According to PET-OMAD-S (machine-learned potential), tetragonal TaNb (P4/nmm, tetragonal) has a G_VRH of 22.23 GPa, a Hill-averaged Young's modulus of 63.75 GPa, an elastic constant C11 of 194.5 GPa, an elastic constant C12 of 143.2 GPa, an elastic constant C13 of 143.9 GPa and an elastic constant C33 of 197.1 GPa.

At the r²SCAN level, ScC (C2/m) shows a ρ of 3.61 g/cc, an E_coh per atom of 6.36 eV/atom and a total density of states (TDOS) at EF of 0.297 per eV per atom. When ScC (Fm-3m) is measured, the density is 3.59 g/cm³.

At the HSE06 level, rhombohedral TlLaSe2 (R-3m, rhombohedral) shows a calculated smallest valence-to-conduction band separation at the same k-point of 2.68 eV.

At the LDA level, In2S3 (R-3m) (-0.75% biaxial strain in the (0001) plane) shows a lowest zone-center optical phonon frequency (negative if imaginary) of -78.71 cm⁻¹.

According to r2SCAN+U, rhombohedral CrVO3 (R-3, rhombohedral) has a volume per atom of 9.9 Å³/atom.

According to r2SCAN+rVV10, rhombohedral AlTe2 (R-3m, rhombohedral) has a volume per atom of 32.3 Å³/atom.

At the HSE06 level, rhombohedral AgTaO3 (silver tantalate) (R-3c, rhombohedral) shows a calculated smallest valence-to-conduction band separation at the same k-point of 3.60 eV, a ρ of 9.20 g/cc and a formation energy with respect to competing phases of 8 meV per atom. Experiment gives AgTaO3 (perovskite type) a density of 9.244 g/cm³ (X-ray cell volume).

At the r2SCAN+rVV10 level, NbBr5 (P-1) shows a magnetic moment per atom of 0.00 μB/atom.

At the r²SCAN level, trigonal Bi2Cu7S7 (P3m1, trigonal) shows a volume per atom of 18.6 Å³/atom.

At the r2SCAN+rVV10 level, CsBiTe (P4/nmm) shows a magnetic moment per atom of 0.00 μB/atom.

According to r2SCAN+U, by a search for non-collinear orders, rhombohedral Mn3MoO6 (R3, rhombohedral) has a net magnetic moment (non-collinear calculation) of 5.00 μB per formula unit.

According to r2SCAN+rVV10, CsCaZnCl5 (C2/c) has a ρ of 2.81 g/cc, a formation energy with respect to competing phases of 33 meV per atom and an E_coh per atom of 3.59 eV/atom.

At the r2SCAN+rVV10 level, tetragonal Tl3CdF5 (P4/nmm, tetragonal) shows a volume per atom of 18.5 Å³/atom.

At the LDA level, tetragonal Mg2SeS (P4/mmm, tetragonal) (remark: doubtful: it includes the strain energy of another functional's geometry) shows an energy relative to the composition-weighted average of MgS and MgSe in their Fm-3m forms of 21.42 meV per atom.

At the r2SCAN+U level, tetragonal LiZnCoF6 (P4_2nm, tetragonal) shows a ρ of 4.19 g/cc and a formation energy with respect to competing phases of 1 meV per atom.

At the HSE06 level, K2PH2 (Imm2) shows a calculated smallest valence-to-conduction band separation at the same k-point of 1.87 eV.